Simulation summary

* hexagonal diamond Si: r²SCAN bandgap temperature coefficient dE_g/dT at 300 K -0.23 meV/K, energy gap shift due to zero-point motion -49 meV, total bandgap shift (zero-point + thermal) at 300 K -92 meV, E_g(300 K) − E_g(0 K) -43 meV, mean phonon energy 42 meV
* Ni1 Pt2 in Cmmm: SCAN mean density of states in a window of roughly ±0.2 eV centred on E_F 1.076 states/eV per atom, spin polarisation near the Fermi level -45.58 %, largest local magnetic moment (spin contribution) 1.044 μB
* As1 Ni1 Ru1 in P21/m: r²SCAN formation energy per atom -0.18 eV per atom
* Bi2 Ge1 La5 in Pnma: r2SCAN+rVV10 ⟨q_Bader⟩(La) 1.08 e, ⟨q_Bader⟩(Ge) -1.98 e, ⟨q_Bader⟩(Bi) -1.72 e
* Al1 Ga1 S1 Se1 in P3m1: r2SCAN+rVV10 and r2SCAN elastic constant C11 112 GPa, elastic constant C12 30.0 GPa, elastic constant C13 11.2 GPa, elastic constant C33 30.4 GPa, elastic constant C44 8.2 GPa, elastic constant C14 4.8 GPa
* Ge1 O4 Sr2 in P21/c, O_i defect: HSE06 (+2/+1) charge transition level above the VBM 0.59 eV, (+2/+1) charge transition level below the CBM 4.93 eV, (+1/0) charge transition level above the VBM 1.14 eV, (+1/0) charge transition level below the CBM 4.38 eV, (0/-2) charge transition level above the VBM 2.74 eV, (0/-2) charge transition level below the CBM 2.79 eV
* K3 Sn1 Te3 in P21/c: r2SCAN+rVV10 m* of holes at 6° from the normal to (100) 0.49 mₑ, effective mass of holes in the b direction 0.96 mₑ, hole eff. mass (6° from c) 4.9 mₑ
* Al1 Tm1 in Pbcm: r²SCAN ħω_p 2.5 eV, square root of the mean-square Fermi velocity 0.29 ×10⁶ m/s, density of states at the Fermi level for both spins 0.63 per eV per atom, total e–ph coupling constant 0.38, transport electron-phonon coupling constant 0.40, phonon energy at 50% of the integrated transport EPC strength λ_tr 12 meV
* Y4Hf3O12 in P-1, self-trapped hole: r²SCAN trapping energy E_trap 0.72 eV, height of the level above the top of the valence band 1.93 eV, lattice deformation energy 1.21 eV, hopping barrier 0.35 eV
* F5 Fe1 Ga1 in Immm: r2SCAN+U net spin moment 0.00 μB/atom
* Ga2AlN3 in C2221, (110) surface, 12.7 Å film: LDA E_vac − E_CBM 5.82 eV
* Be1 Ga2 Te4 in I-4: r2SCAN+rVV10 VB1–VB2 splitting 0.00 eV
* C2 Hf1 N2 Ta3 in P3m1: PBEsol lowest Γ-point phonon frequency excluding acoustic modes (imaginary reported as negative) 75.69 cm^-1, phonon-induced electrical resistivity parallel to the basal plane at 300 K 41.69 μΩ cm, phonon-limited electrical resistivity ρ_c at 300 K 51.70 μΩ cm, electron-phonon mass enhancement parameter λ 0.747, electron mean free path λ (300 K) 3.164 nm
* Ag2 Ba3 S4 in C2/m, T = 300 K: r2SCAN+rVV10 third- to second-order force ratio F_3/F_2 in percent at classical thermal displacements 22, percentage share of four-phonon interactions in the scattering of heat-conducting phonons 22, 100 × κ_C/(κ_P + κ_C) 18
* C10H9N3 in P-1: r2SCAN+rVV10 conduction-band effective mass at 9° from the a axis 2.9 mₑ, electron effective mass in a direction tilted 9 degrees from the perpendicular to the ab plane 7.1 mₑ, conduction-band effective mass along the ac-plane normal 10 mₑ
* Ca2 Cl6 In1 Li1 in R3: r2SCAN+rVV10 electron effective mass in the ab plane 1.4 mₑ, electron effective mass along [001] 0.82 mₑ